First-principles data

Calculations on kesterite SnZnAgCuS<sub>4</sub> with PET-OMAD-S (machine-learned potential) (remark: without LO-TO splitting) yield a highest Γ-point phonon frequency of 326 cm-1.

With DFT-r2SCAN, we obtain for CsScH2As2O8 (space group #2) a G-modulus of 22.8 GPa, a Young's modulus E of 58.6 GPa, a Poisson coefficient of 0.28, a volumetric mass density of 3.83 g cm⁻³, a hydrostatic bulk modulus of 43.7 GPa and a universal anisotropy index A^U of 0.77.

Calculations on orthorhombic CuLaSrTe<sub>2</sub>S (space group Cmcm) with r2SCAN with spin–orbit coupling (remark: The undoped crystal's own electrons and holes change the coefficient by 10 μV/K or more up to 10¹⁸ per cm³ at 900 K, and the second set's often at heavier doping and lower temperature too. Those values hang on the gap, and on giving electrons and holes the same relaxation time. r2SCAN usually makes a gap too narrow. HSE06 gives these bands a gap of 1.07 eV) yield an a-axis electrical conductivity per relaxation time σ/τ of the undoped material at 600 K of 0.0017 ×10¹⁸ per Ω m s, an a-axis electrical conductivity per relaxation time σ/τ of the undoped material at 900 K of 0.052 ×10¹⁸ per Ω m s, an intrinsic σ/τ along b at 600 K of 0.00095 ×10¹⁸ per Ω m s, an intrinsic σ/τ along b at 900 K of 0.028 ×10¹⁸ per Ω m s, an undoped electrical conductivity over relaxation time along the c axis at 600 K of 0.00050 ×10¹⁸ per Ω m s and an undoped electrical conductivity over relaxation time along the c axis at 900 K of 0.015 ×10¹⁸ per Ω m s.

Calculations on monoclinic FeCaP<sub>2</sub>O<sub>7</sub> (space group P2<sub>1</sub>/c) with r2SCAN+U yield a V/N of 12.2 Å^3/atom.

With r2SCAN+U shifted to the HSE06 gap, we obtain for Rb2MnP4O12 (space group P21/c) a refractive index in the long-wavelength limit of 1.56, a high-frequency dielectric constant of 2.44, a 589 nm refractive index of 1.57, a birefringence in the long-wavelength limit of 0.017, a birefringence at a wavelength of 589 nm of 0.018 and a constringence of 76.

Calculations on CaMnZnH6 (space group P63/mmc) with DFT-r2SCAN yield an E<sub>hull</sub> of 69 meV atom⁻¹, an energy of cohesion of 2.52 eV atom⁻¹ and a volumetric mass density of 3.58 g cm⁻³.

Calculations on tetragonal UNa<sub>2</sub>F<sub>8</sub> (space group I4/mmm) with DFT-r2SCAN (remark: has imaginary modes) yield a largest phonon frequency in the Brillouin zone of 576 cm-1.

Calculations on LiFeHfTiO6 (space group R3) with DFT-HSE06 yield a bulk modulus B<sub>0</sub> of 150 GPa.

Calculations on Cs$_2$ZnSn$_3$Se$_8$ (space group P2$_1$2$_1$2$_1$, no. 19) with r2SCAN+rVV10 yield a calculated smallest direct gap including spin–orbit coupling (SOC) of 1.44 eV. Experiment gives Cs2ZnSn3Se8 (P212121) a band gap of 2.12 eV (orthorhombic).

Calculations on monoclinic Sn<sub>5</sub>Fe<sub>2</sub>Hf<sub>4</sub> (space group P2/m) with DFT-r2SCAN yield an elastic stiffness C44 of 44.4 GPa, an elastic stiffness C55 of 47.0 GPa, an elastic stiffness C66 of 44.8 GPa, an elastic stiffness C15 of -11.2 GPa, an elastic stiffness C25 of 10.9 GPa and an elastic stiffness C35 of -1.2 GPa.

Calculations on tetragonal FeScGe (space group P4/nmm) with DFT-r2SCAN yield a number of 3d electrons per scandium atom in filled states of 1.9, a Sc 3d-band center vs. E<sub>F</sub> (occupied states) of -1.93 eV, a number of 3d electrons per iron atom in filled states of 6.7, a Fe 3d-band center vs. E<sub>F</sub> (occupied states) of -2.86 eV, a number of 4s electrons per germanium atom in filled states of 1.4 and a Ge 4s-band center vs. E<sub>F</sub> (occupied states) of -9.11 eV.

With DFT-PBEsol, we obtain for orthorhombic Au<sub>6</sub>Y<sub>4</sub>SiGe (space group Fmm2) (remark: doubtful: the cell and its end members may not have kept one structure) a mixing energy relative to Y<sub>2</sub>Au<sub>3</sub>Ge and Y<sub>2</sub>Au<sub>3</sub>Si in the Pmm2 structure of -0.633 meV atom⁻¹.

Calculations on orthorhombic ordered In<sub>0.5</sub>Al<sub>0.5</sub>N (space group Pna2<sub>1</sub>) with GW (G₀W₀@r2SCAN) yield a calculated electronic band gap of 3.07 eV. Measurements on In0.5Al0.5N (alloy, wurtzite, P63mc) find an optical gap of 2.56 eV (film, sputtered on sapphire, degenerate n-type 10^20-10^21 cm-3, Burstein-Moss shifted).

Calculations on cubic Mg<sub>2</sub>Y (space group Fd-3m) with DFT-r2SCAN yield an ε<sub>2</sub>^inter(3 eV) of 11 and an ε<sub>2</sub>^inter(5 eV) of 6.0.

Calculations on Ag2PbMgCl6 (space group R3) with r2SCAN+rVV10 yield an average Bader charge of Ag of 0.62 e, an average Bader charge of Pb of 1.35 e, an average Bader charge of Mg of 1.74 e and an average Bader charge of Cl of -0.72 e.

Calculations on monoclinic SnHPO<sub>4</sub> (space group P2<sub>1</sub>/c) with r2SCAN+rVV10 yield an effective hole mass for density of states calculations of 1.5 m0, a VB effective density of states at 300 K of 4.7e+19 per cm³ and an energy spacing of the two uppermost valence bands of 0.23 eV.

Calculations on tetragonal ZnPtSrSi<sub>2</sub> (space group I-4m2) with DFT-r2SCAN yield an abs. cross section per particle volume (small sphere in water, 400–700 nm) of 14 μm²/μm³ and an abs. cross section per particle volume (small sphere in water, 700–1350 nm) of 10 μm²/μm³.

Calculations on CaSiCl6 (space group Fm-3m) with PET-MAD-S 1.6 (machine-learned potential) yield a Voigt–Reuss–Hill shear modulus of 8.81 GPa, a VRH-averaged elastic modulus E of 24.12 GPa, a C11 of 71.41 GPa, a C12 of 10.37 GPa, a C44 of 2.48 GPa and a Poisson's ratio ν<sub>H</sub> in the Hill approximation of 0.369.

Calculations on the (11-20) skutterudite Co<sub>2</sub>Ge<sub>3</sub>S<sub>3</sub> surface (top layer S, then Ge, from the bulk band edges) with DFT-HSE06 yield a surface ionization energy of 4.97 eV.

With HSE06+D3(BJ), we obtain for monoclinic Se (space group P2<sub>1</sub>) a calculated electronic band gap of 0.82 eV. As measured, Se (P3121) has a band gap of 1.8 eV (0 K).

With vdW-DF2, we obtain for orthorhombic BiIn<sub>2</sub>IrO<sub>8</sub> (space group Cmmm) (-1.6% equibiaxial strain in (001)) a density of states within about 0.4 eV of the Fermi energy of 0.260 states/eV per atom, a DOS spin polarization near E<sub>F</sub> of 17.63 % and a highest spin moment of any atom of 0.804 Bohr magnetons.

Calculations on trigonal Ti<sub>2</sub>HfC<sub>3</sub> (space group P-3m1) (under 5 GPa) with DFT-r2SCAN yield a density of states within about 0.4 eV of the Fermi energy of 0.122 states/eV per atom.

With DFT-r2SCAN, we obtain for tetragonal Mn<sub>5</sub>V<sub>4</sub>Nb (space group P4/mmm) a Drude plasma frequency of 2.46 eV, an rms electron group velocity at E<sub>F</sub> of 2.45 ×10⁵ m/s, a product of resistivity and mean free path of 25.4 ×10⁻¹⁶ Ω m², a smallest principal plasma frequency of 0.58 eV, a maximum plasma frequency of 2.98 eV and a ρ × λ (best axis) of 17.4 ×10⁻¹⁶ Ω m².

Calculations on tetragonal CoIrTi<sub>6</sub> (space group I4/mmm) with DFT-PBEsol yield a density of states within about 0.2 eV of the Fermi energy of 1.213 states/eV per atom, a DOS spin polarization near E<sub>F</sub> of -1.28 % and a highest spin moment of any atom of 0.684 Bohr magnetons.